Computed values

Q: What does r²SCAN+rVV10 give for beta-TeI?
A: The electron mass in the lightest direction is 0.17 mₑ, the electron mass in the heaviest direction is 4.70 mₑ, the density-of-states mass of the electrons is 0.62 mₑ, the electrons' distance to the next band at their edge is 0.18 eV, the electrons' least distance to the next band, among the states near their edge is 0.15 eV and the hole mass in the lightest direction is 0.89 mₑ.

Task: estimate the r2SCAN result for SrMg₅Sb₂As₂ (P3̄m1, trigonal).
Answer: electron mass in the lightest direction 0.27 mₑ, electron mass in the heaviest direction 1.54 mₑ, density-of-states mass of the electrons 1.54 mₑ, electrons' distance to the next band at their edge 0.38 eV, electrons' least distance to the next band, among the states near their edge 0.07 eV and distance from the electrons' edge to the other spin's 0.00 eV

Task: estimate the r2SCAN result for 3R-GaSe.
Answer: electron mass in the lightest direction 0.15 mₑ, electron mass in the heaviest direction 0.22 mₑ, density-of-states mass of the electrons 0.16 mₑ, electrons' distance to the next band at their edge 1.23 eV, electrons' least distance to the next band, among the states near their edge 1.17 eV and hole mass in the lightest direction 0.20 mₑ
In the lab, GaSe (hexagonal, P63/mmc) shows an electron mass of 0.5 m_e (in the basal plane). In the lab, GaSe (phase not stated) shows a hole mass of 0.5 m_e (density-of-states, approximate value, p-type, Hall constant).

Q: What does r2SCAN give for NaLaGe₂Se₄ (Cm, monoclinic)?
A: The electron mass in the lightest direction is 0.27 mₑ, the electron mass in the heaviest direction is 1.36 mₑ, the density-of-states mass of the electrons is 0.81 mₑ, the electrons' distance to the next band at their edge is 0.55 eV, the electrons' least distance to the next band, among the states near their edge is 0.49 eV and the distance from the electrons' edge to the other spin's is 0.00 eV.

Q: What does r2SCAN give for SbSeCl (Pnma, orthorhombic)?
A: The electron mass in the lightest direction is 0.26 mₑ, the electron mass in the heaviest direction is 0.83 mₑ, the density-of-states mass of the electrons is 1.19 mₑ, the electrons' distance to the next band at their edge is 0.46 eV, the electrons' least distance to the next band, among the states near their edge is 0.05 eV and the hole mass in the lightest direction is 0.62 mₑ.

Task: estimate the a calculation of effective masses (r²SCAN on LDA's structure, without spin-orbit coupling) result for Zn3WN4 (P-43m).
Answer: electron mass in the lightest direction 0.92 mₑ, electron mass in the heaviest direction 0.92 mₑ, density-of-states mass of the electrons 1.84 mₑ, electrons' distance to the next band at their edge 0.00 eV, electrons' least distance to the next band, among the states near their edge 0.00 eV and mean hole mass 1.14 mₑ

Task: estimate the r2SCAN result for K₂CuAuCl₆ (P2₁/c, monoclinic).
Answer: electron mass in the lightest direction 0.25 mₑ, electron mass in the heaviest direction 5.23 mₑ, density-of-states mass of the electrons 2.11 mₑ, electrons' distance to the next band at their edge 0.06 eV, electrons' least distance to the next band, among the states near their edge 0.00 eV and distance from the electrons' edge to the other spin's 0.00 eV

Task: estimate the r2SCAN result for CaWN₂ (P6₃/mmc, hexagonal).
Answer: electron mass in the lightest direction 0.31 mₑ, electron mass in the heaviest direction 16.79 mₑ, density-of-states mass of the electrons 2.33 mₑ, electrons' distance to the next band at their edge 0.02 eV, electrons' least distance to the next band, among the states near their edge 0.00 eV and hole mass in the lightest direction 0.17 mₑ

Q: What does r2SCAN give for SrCaPb (Pnma)?
A: The electron mass in the lightest direction is 0.11 mₑ, the electron mass in the heaviest direction is 0.84 mₑ, the density-of-states mass of the electrons is 0.42 mₑ, the electrons' distance to the next band at their edge is 0.28 eV, the electrons' least distance to the next band, among the states near their edge is 0.23 eV and the hole mass in the lightest direction is 0.17 mₑ.

Q: What does r2SCAN give for Li₂MgHgSb₂ (I4̄2d, tetragonal)?
A: The electron mass in the lightest direction is 0.22 mₑ, the electron mass in the heaviest direction is 0.32 mₑ, the density-of-states mass of the electrons is 0.28 mₑ, the electrons' distance to the next band at their edge is 0.33 eV, the electrons' least distance to the next band, among the states near their edge is 0.00 eV and the hole mass in the lightest direction is 0.36 mₑ.

Task: estimate the r2SCAN result for NaAlSnS₄ (I4̄, tetragonal).
Answer: electron mass in the lightest direction 0.53 mₑ, electron mass in the heaviest direction 0.66 mₑ, density-of-states mass of the electrons 0.53 mₑ, electrons' distance to the next band at their edge 1.22 eV, electrons' least distance to the next band, among the states near their edge 1.19 eV and distance from the electrons' edge to the other spin's 0.00 eV

Q: What does r²SCAN+rVV10 give for BiNbO₂Cl₄ (Pm, monoclinic)?
A: The electron mass in the lightest direction is 0.55 mₑ, the density-of-states mass of the electrons is 1.49 mₑ, the electrons' distance to the next band at their edge is 1.46 eV, the electrons' least distance to the next band, among the states near their edge is 1.41 eV, the hole mass in the lightest direction is 1.01 mₑ and the density-of-states mass of the holes is 2.78 mₑ.